GGA-PBE predicts that Sc3InGa2N6 in R3 has a cell volume V (hexagonal axes) of 496.1 Å³ and a number of atoms in the cell of 36. r2SCAN+U predicts that NiO$_6$SiY$_2$ in C2/c has a unit cell volume of 2021 Å³ and a number of formula units Z of 16. r2SCAN+rVV10 gives As$_4$In$_2$MgSn in I$\bar{4}$2m a volume of the unit cell (16 atoms) of 443.5 Å³. r²SCAN predicts that Co3NiSi4 in P21 has a conventional cell volume of 170.2 Å³, a number of atoms in the cell of 16 and a volume per atom of 10.64 Å³. GGA-PBEsol gives Ge2HfSi3N8 in Pm a unit-cell volume of 168.9 Å³ and a number of formula units Z of 1. rev-vdW-DF2 predicts that VNi in Pm-3m has a volume of the conventional unit cell (Z = 1) of 24.22 Å³ and a volume per atom of 12.11 Å³. r2SCAN+D3(BJ)-ATM predicts that La$_2$SbScTe$_6$ in Cm has a unit cell volume of 721.7 Å³ and a number of formula units Z of 2. LDA+U gives GeO$_8$Sn$_2$Ti in Cmm2 a unit cell volume (24 atoms) of 264.2 Å³. r2SCAN+rVV10 predicts that GeLi$_2$S$_4$Sn in Fmm2 has a cell volume V of 653.4 Å³, a number of formula units Z of 4 and a volume per atom of 20.42 Å³. r2SCAN+D3(BJ) gives Al3BN2Sb2 in Pm a cell volume V of 132.4 Å³ and a number of atoms in the cell of 8. MS-PBEl gives CoNb$_2$Si$_2$ in Immm a unit cell volume of 140.1 Å³ and a number of formula units Z of 2. r²SCAN gives Cu$_5$GaPd$_6$ in Cmmm a unit-cell volume of 320.2 Å³, a number of atoms in the cell of 24 and a volume per atom of 13.34 Å³. r2SCAN+rVV10 gives La4P3Se in Cmmm a volume of the unit cell (16 atoms) of 443.8 Å³. HSE06+D3 gives Br$_3$CsGa in Fm$\bar{3}$m a unit-cell volume of 1295 Å³ and a number of formula units Z of 8. r²SCAN predicts that Al$_2$As$_3$B in P3m1 has a unit-cell volume of 119.4 Å³ and a number of formula units Z of 1. MACE-MPA-0 (machine-learned potential) predicts that GeSi in R3m has a conventional cell volume (hexagonal axes) of 522.4 Å³ and a number of formula units Z of 12. PET-MAD-S 1.6 (machine-learned potential) predicts that B3AlN4 in P3m1 has a unit cell volume (Z = 1) of 56.14 Å³ and a volume per atom of 7.018 Å³. r²SCAN gives Ca$_2$HfO$_4$ in Pbca a volume of the unit cell (Z = 4) of 384.2 Å³. r2SCAN+D3(BJ) predicts that Sn2GeSe6 in P-31m has a unit cell volume of 227.2 Å³ and a number of atoms in the cell of 9. GFN1-xTB (tight binding) predicts that Sn2GeSi in Fmm2 (remark: doubtful: it relaxed to a cell whose proportions differ from the given one's by over 8%) has a volume of the conventional unit cell (16 atoms) of 451.3 Å³ and a volume per atom of 28.20 Å³. GGA-PBE gives Co2OS in P-6m2 a unit-cell volume of 41.81 Å³, a number of atoms in the cell of 4 and a volume per atom of 10.45 Å³. r²SCAN gives TaRhGe in F-43m a volume of the unit cell of 209.0 Å³ and a number of atoms in the cell of 12. r²SCAN gives Rh2ZrIn in Fm-3m a unit-cell volume of 270.9 Å³ and a number of atoms in the cell of 16. GGA-PBEsol predicts that B$_2$Fe$_4$Nb in Cmmm has a unit cell volume (14 atoms) of 134.7 Å³.